Simulation summary

Calculations on CsCdTlF4 [I4mm] with DFT (PBEsol) yield a cell volume of 278.2 Å³ and a number of atoms in the cell of 14. Calculations on the titanium lead oxide Ti6Pb2O [P-3m1] with r2SCAN meta-GGA yield a cell volume (9 atoms) of 149.7 Å³. Calculations on Hf3Mo3C2N4 [P-3m1] with r2SCAN meta-GGA yield a cell volume (12 atoms) of 136.8 Å³ and a volume per atom of 11.40 Å³. With TPSS, we obtain for Pd a cell volume of 59.47 Å³ and a number of atoms in the cell of 4. Calculations on Cu2InGaSe2Te2 [C2] with PET-OMAD-S (machine-learned potential) yield a cell volume of 407.3 Å³ and a number of formula units Z of 2. With DFT (PBEsol), we obtain for Li2CdMg [F-43m] a cell volume of 300.3 Å³ and a number of formula units Z of 4. With r2SCAN meta-GGA, we obtain for the Cu-Al compound Cu3Al2 [P-3m1] a cell volume (Z = 1) of 69.75 Å³ and a volume per atom of 13.95 Å³. With r2SCAN meta-GGA, we obtain for YBO2Se [Cmc2_1] a cell volume (20 atoms) of 388.4 Å³ and a volume per atom of 19.42 Å³.